[r2SCAN+rVV10] ScAl2Ge (I4/mmm): volume of the unit cell (8 atoms) = 137.7 Å³, volume per atom = 17.21 Å³
[DFT-PBEsol] RuNiGe2 (P4/mmm): volume of the unit cell (4 atoms) = 52.06 Å³